VCd$_3$Cl$_8$ in No. 166 was studied in r2SCAN+U+rVV10 shifted to the HSE06 gap, where its long-wavelength limit of the optical refractive index n$_∞$ equals 1.86, its high-frequency dielectric constant equals 3.45, its optical constant n at 589 nm equals 1.89, its long-wavelength refractive-index anisotropy equals 0.061, its birefringence at 589 nm equals 0.069 and its constringence equals 34.

SrCdS$_2$O$_8$ in No. 147 was studied in r2SCAN shifted to the HSE06 gap, where its long-wavelength limit of the optical refractive index n$_∞$ equals 1.63, its high-frequency dielectric constant equals 2.66, its optical constant n at 589 nm equals 1.64, its long-wavelength refractive-index anisotropy equals 0.025, its birefringence at 589 nm equals 0.027 and its constringence equals 74.

Within r2SCAN shifted to the HSE06 gap, SnAs$_2$O$_7$ in No. 14 is found to have a long-wavelength limit of the optical refractive index n$_∞$ of 1.73, a high-frequency dielectric constant of 3.00, an optical constant n at 589 nm of 1.76, a long-wavelength refractive-index anisotropy of 0.018, a birefringence at 589 nm of 0.019 and a constringence of 44.

SnHgK$_2$Te$_4$ in No. 121 was studied in r2SCAN+rVV10 shifted to the HSE06 gap, where its long-wavelength limit of the optical refractive index n$_∞$ equals 2.88, its high-frequency dielectric constant equals 8.32, its optical constant n at 589 nm equals 3.60, its long-wavelength refractive-index anisotropy equals 0.414, its birefringence at 589 nm equals 1.131 and its lowest photon energy with direct absorption coefficient α$_{dir}$ ≥ 1 μm⁻¹ equals 1.61 eV.

Mn$_3$Cs$_2$S$_4$ in No. 21 was studied in r2SCAN+rVV10 shifted to the HSE06 gap, where its long-wavelength limit of the optical refractive index n$_∞$ equals 2.15, its high-frequency dielectric constant equals 4.61, its optical constant n at 589 nm equals 2.24, its long-wavelength refractive-index anisotropy equals 0.110, its birefringence at 589 nm equals 0.141 and its constringence equals 15.

Na6CaO4 in P63mc was studied in r2SCAN shifted to the HSE06 gap, where its long-wavelength limit of the optical refractive index n$_∞$ equals 1.66, its high-frequency dielectric constant equals 2.77, its optical constant n at 589 nm equals 1.71, its long-wavelength refractive-index anisotropy equals 0.016, its birefringence at 589 nm equals 0.018 and its constringence equals 20.

Within r2SCAN+rVV10 shifted to the HSE06 gap, BiSe$_2$ in No. 12 is found to have a long-wavelength limit of the optical refractive index n$_∞$ of 3.77, a high-frequency dielectric constant of 14.2, an optical constant n at 589 nm of 4.16, a long-wavelength refractive-index anisotropy of 0.413, a birefringence at 589 nm of 0.849 and a lowest photon energy with direct absorption coefficient α$_{dir}$ ≥ 1 μm⁻¹ of 1.04 eV.

Within r2SCAN shifted to the HSE06 gap, GaScBa$_2$O$_5$ in No. 74 is found to have a long-wavelength limit of the optical refractive index n$_∞$ of 1.93, a high-frequency dielectric constant of 3.72, an optical constant n at 589 nm of 1.97, a long-wavelength refractive-index anisotropy of 0.019, a birefringence at 589 nm of 0.020 and a constringence of 37.

Within r2SCAN+rVV10 shifted to the HSE06 gap, VSe$_3$ in No. 11 is found to have a long-wavelength limit of the optical refractive index n$_∞$ of 3.66, a high-frequency dielectric constant of 13.4, an optical constant n at 589 nm of 4.27, a long-wavelength refractive-index anisotropy of 1.073, a birefringence at 589 nm of 1.204 and a lowest photon energy with direct absorption coefficient α$_{dir}$ ≥ 1 μm⁻¹ of 0.98 eV.

TiCaSi$_2$O$_7$ in No. 5 was studied in r2SCAN shifted to the HSE06 gap, where its long-wavelength limit of the optical refractive index n$_∞$ equals 1.84, its high-frequency dielectric constant equals 3.39, its optical constant n at 589 nm equals 1.88, its long-wavelength refractive-index anisotropy equals 0.047, its birefringence at 589 nm equals 0.051 and its constringence equals 32.

Within r2SCAN shifted to the HSE06 gap, Cu$_2$BrCl in No. 122 is found to have a long-wavelength limit of the optical refractive index n$_∞$ of 2.06, a high-frequency dielectric constant of 4.26, an optical constant n at 589 nm of 2.18, a long-wavelength refractive-index anisotropy of 0.002, a birefringence at 589 nm of 0.001 and a lowest photon energy with direct absorption coefficient α$_{dir}$ ≥ 1 μm⁻¹ of 2.32 eV.

In$_2$KI$_3$ in No. 139 was studied in r2SCAN+rVV10 shifted to the HSE06 gap, where its long-wavelength limit of the optical refractive index n$_∞$ equals 2.37, its high-frequency dielectric constant equals 5.62, its optical constant n at 589 nm equals 2.83, its long-wavelength refractive-index anisotropy equals 0.104, its birefringence at 589 nm equals 0.416 and its lowest photon energy with direct absorption coefficient α$_{dir}$ ≥ 1 μm⁻¹ equals 2.10 eV.